{"formula": "Sr2SnS3F2", "sg": "No. 62", "xc": "DFT (r2SCAN)", "theoretical Eg [eV]": 2.53, "observed": "Sr2SnS3F2 (orthorhombic): band gap 3.06 eV"}